{"compound": "Sc2Pt2Zn", "space_group": "C2/m", "method": "DFT-r2SCAN", "volume [Å3/atom]": 18.0}